At the HSE06 level, B on Si's site next to Ge on Si's site in 4H-SiC (P63mc) (remark: at or just beyond a band edge in HSE06) shows a trap level Et − Ev (+/0) of -0.07 eV and a trap depth Ec − Et (+/0) of 3.21 eV.
At the PBEsol level, ScTiSnN (P-3m1) shows a frequency of the lowest Γ-point optical mode (negative values denote imaginary frequencies) of 66.31 cm-1, a phonon resistivity ρph perpendicular to c at T = 300 K of 14.44 μΩ-cm, an e-ph resistivity at 300 K (I ∥ c) of 59.30 μΩ-cm, an electron-phonon coupling parameter of 0.275 and an electronic mean free path ℓ at 300 K of 8.713 nm.
At the r²SCAN level, LaMnNi2 (R-3m) shows a reflectance at 450 nm of 54 %, a reflectance at 550 nm of 56 %, a reflectance at 633 nm of 57 % and a reflectance at 650 nm of 58 %.
At the r²SCAN + spin-orbit coupling level, Na4Y3AsS8 (R-3m) shows a spin splitting ΔEVB of 0.00 meV, a valence-band linear Rashba/Dresselhaus spin-splitting coefficient of 0.00 eV Å, a spin-splitting energy ΔE (CB) of 0.00 meV and a spin-splitting strength α in the conduction band of 0.00 eV Å.
At the r²SCAN+rVV10 shifted to the HSE06 gap level, CsAu3Te2 (P-3m1) shows a n∞ of 2.67, an ion-clamped dielectric constant of 7.12, an index of refraction at 589 nm of 2.98, a long-wavelength refractive-index anisotropy of 0.060, a Δn(589 nm) of 0.095 and a direct absorption onset at α = 1 μm⁻¹ of 2.70 eV.
At the r²SCAN+rVV10 level, the LaZn2PN4(102) surface (I-42m) shows a surface ionization potential of 4.28 eV.
At the PBEsol level, In4NPAs2 (R3m) (+1% strain applied along the [1-100] axis) shows a frequency of the lowest Γ-point optical mode (negative values denote imaginary frequencies) of 32.83 cm-1.
According to r²SCAN+rVV10, TlNpSnSe3 (P2_1/m) has an electric field gradient Vzz at Tl of 11.5 ×10²¹ V/m², an EFG asymmetry parameter η at the Tl site of 0.65, an electric field gradient Vzz at Sn of -9.61 ×10²¹ V/m² and an EFG asymmetry parameter η at the Sn site of 0.65.
At the r²SCAN level, CaEu(OH)2Br2 (P3m1) shows a Eu magnetic moment of 6.71 μ_B.
At the r²SCAN level, Mn3N2 (R-3c) shows a nearest-neighbour Mn–N distance of 2.01 Å.
At the LDA level, the PtAu3(11-20) surface (R-3m) (slab thickness = 8.5 Å) shows an E_vac − EF of 5.29 eV.
According to r²SCAN-L, the neutral V_Y defect in Y2Ir3Ga (R-3m) (24 atoms/cell) (remark: doubtful: the average over energy may be far from the value at the Fermi level itself, and can even change the other way) has a density of states N(E) averaged over approximately EF ± 0.4 eV of 0.658 states/eV per atom.